Calculated properties

compound & space group & system & theory & remark & volume [Å³/atom] \\
\hline
lutetium monosilicide & Cmcm, orthorhombic & - & PET-MAD-S 1.6 (machine-learned potential) & - & 19.7 \\
Sc2Te0.75Se2.25 & Fddd & random alloy & r2SCAN+rVV10 & - & 25.3 \\
BaSrPdO₃ & Imm2, orthorhombic & - & r²SCAN & - & 16.3 \\
Mn3Rh2Se8 & C2/m & - & MACE-MPA-0 (machine-learned potential) & not the ground state & 22.3 \\
KTlCdSiS₄ & I222, orthorhombic & - & PBEsol & - & 23.5 \\
C₁₄H₁₈MgO₆ & P2₁/c, monoclinic & - & r2SCAN+rVV10 & - & 8.6 \\
Ga2Al2BAs5 & R3m & +1.5% biaxial strain in the (10-10) plane & HSE06 & - & 21.5 \\
CsPH & P1, triclinic & - & r2SCAN+rVV10 & - & 31.3 \\